Simulation summary

Crystal & Space group & System & Functional & Result \\
\hline
CuFeIrO6 & P-31c & - & r2SCAN+U & saturation magnetization 0.73 T; spin polarization at the Fermi level 23 % \\
barium strontium chloride BaSr3Cl8 & Pm-3m & - & r2SCAN + spin-orbit coupling & CB spin splitting 0.00 meV; spin-splitting coefficient α for conduction electrons 0.00 eV Å \\
Zr2InN & P63/mmc & +1.5% biaxial strain in the (0001) plane & DFT (PBEsol) & wavenumber of the lowest-lying optical phonon at the Brillouin zone centre (negative if imaginary) 66.65 cm^-1 \\
gold titanium telluride Au2TiTe3 & C2/m & - & r2SCAN+rVV10 & K/μ 2.47; speed of longitudinal sound waves 2.97 km/s; transverse wave speed cT 1.52 km/s; average sound speed v_avg 1.70 km/s; characteristic Debye temperature Θ 172 K; glass limit of κ_lat 0.39 W m-1 K-1 \\